Calculated properties

| compound | symmetry | case | method | remark | direction-averaged hole mass m_h (harmonic mean) [m_0] |
|---|---|---|---|---|---|
| TlRbLi2TeSe | P4mm | 1 + 1 superlattice | r2SCAN-L | doubtful | 0.613 |